compound; symmetry; functional; remark; total moment μ_tot [μB per formula unit]
Mn₅W₄; P-3m1, #164; DFT (r2SCAN); another spin order may be lower; 7.25